{"compound": "AuOCl", "space_group": "R-3", "method": "r²SCAN", "rms displacement along one axis at 298 K (Au) [Å]": 0.090, "rms displacement along one axis at 298 K (O) [Å]": 0.100, "rms displacement along one axis at 298 K (Cl) [Å]": 0.147}
{"compound": "F-43m ZnSe(110)/P-4m2 Si3Ge(112) [diamond structure (110)] interface", "method": "r2SCAN+rVV10", "work of separation [J/m²]": 1.87, "shortest distance across [Å]": 2.34, "interface dipole [eV]": -0.32}
{"compound": "Sr3Ba5", "space_group": "Cmmm", "method": "r²SCAN", "bulk modulus [GPa]": 10}
{"compound": "Mo2NpNaO8", "space_group": "I-4", "method": "HSE06", "calculated least direct gap [eV]": 1.70}
{"compound": "HfTa2W3C6", "space_group": "P4mm", "method": "r²SCAN", "volume [Å³ per atom]": 11}
{"compound": "HfPdGa2", "space_group": "Pnma", "method": "r²SCAN", "unscreened plasma energy of free electrons [eV]": 1.56, "least unscreened plasma energy over polarisations [eV]": 1.28, "lowest plasmon [eV]": 15.25, "sunlight absorbed by an opaque piece [%]": 45, "daylight through a 10 nm film [%]": 15, "width of hyperbolic range [eV]": 0.00}
{"compound": "SnFe6Y12", "space_group": "Im-3", "method": "r2SCAN + SOC", "orbital moments (spins along a, Y) [μB]": -0.003, "orbital moments (spins along a, Fe) [μB]": 0.040}
{"compound": "CuNa3Se2", "space_group": "R-3c", "method": "r2SCAN+rVV10", "hole mass (in the ab plane) [m_e]": 2.3, "hole mass (along c) [m_e]": 1.1}
{"compound": "chalcopyrite MgSiP2", "system": "aluminum on the silicon site", "method": "r2SCAN with HSE06 band edges", "remark": "further charges may be stable", "unpaired electrons (charge 0)": 1, "unpaired electrons (charge -1)": 0.00}
{"compound": "Cr2Cu3CaSb2O12", "space_group": "Pn-3", "method": "r²SCAN", "spin wave stiffness [meV Å²]": 359}
{"compound": "Bi4SnCa4", "space_group": "P212121", "method": "r²SCAN", "formation energy [eV per atom]": -0.8}
{"compound": "NbZr2Si2 (310) surface", "space_group": "P4/mbm", "method": "r²SCAN", "surface energy [J/m²]": 2.4}
{"compound": "scheelite-type Mo2TmNaO8", "space_group": "I-4", "method": "r2SCAN shifted to the HSE06 gap", "refractive index at 589 nm (across c)": 2.20, "refractive index at 589 nm (along c)": 2.11}
{"compound": "CuPt2YSi2", "space_group": "P-3m1", "method": "r²SCAN", "colour CIELAB (L*)": 79, "colour CIELAB (a*)": 4, "colour CIELAB (b*)": 24, "colour CIELAB (C*)": 24}
{"compound": "TaPt6Al", "space_group": "P4/mmm", "method": "EAM (force field)", "remark": "without LO-TO splitting", "highest zone-center phonon [cm⁻¹]": 261}
{"compound": "HfK2TeO6", "space_group": "Fm-3m", "method": "PBEsol", "calculated widest gap near the Fermi level [eV]": 2.436, "calculated gap between filled and empty levels [eV]": 2.436}